First-principles data

Y4Ir2Ga [R-3m] by r²SCAN → colour CIELAB (L*) 71, colour CIELAB (a*) -1, colour CIELAB (b*) 5, colour CIELAB (C*) 5
Ba2Rh4BiSb3 [P-4m2] by r²SCAN → colour CIELAB (L*) 74, colour CIELAB (a*) -2, colour CIELAB (b*) 12, colour CIELAB (C*) 12
Al9Ag4Sr [I4/mcm, tetragonal] by r²SCAN → colour CIELAB (L*) 87, colour CIELAB (a*) -1, colour CIELAB (b*) 1, colour CIELAB (C*) 1
IrLa4S3 [Cmmm, orthorhombic] by r2SCAN+rVV10 → colour CIELAB (L*) 55, colour CIELAB (a*) 2, colour CIELAB (b*) -15, colour CIELAB (C*) 15
GaNi5Sc12 [Immm, orthorhombic] by r²SCAN → colour CIELAB (L*) 78, colour CIELAB (a*) -1, colour CIELAB (b*) 5, colour CIELAB (C*) 5
La2WC2 [P42/mnm] by r²SCAN → colour CIELAB (L*) 76, colour CIELAB (a*) -1, colour CIELAB (b*) 5, colour CIELAB (C*) 5
TiRh5Zn4 [P4/mmm] by r²SCAN → colour CIELAB (L*) 76, colour CIELAB (a*) -1, colour CIELAB (b*) 1, colour CIELAB (C*) 1
In5GaBi [P4/mmm] by r²SCAN → colour CIELAB (L*) 93, colour CIELAB (a*) 2, colour CIELAB (b*) 1, colour CIELAB (C*) 2